Compound	Space group	Case	Functional	Result
C3H8CaNO7P	P21, No. 4	electron transport	r²SCAN with spin–orbit coupling	Seebeck coefficient at 900 K (doping 1e+18 per cm³) -752 μV/K; Seebeck coefficient at 900 K (doping 1e+19 per cm³) -553 μV/K; Seebeck coefficient at 900 K (doping 1e+20 per cm³) -355 μV/K; Seebeck coefficient at 900 K (doping 1e+21 per cm³) -154 μV/K
Cs2Hg3S4	Ibam, No. 72	electron transport	r²SCAN with spin–orbit coupling	Seebeck coefficient at 900 K (doping 1e+18 per cm³) -498 μV/K; Seebeck coefficient at 900 K (doping 1e+19 per cm³) -303 μV/K; Seebeck coefficient at 900 K (doping 1e+20 per cm³) -130 μV/K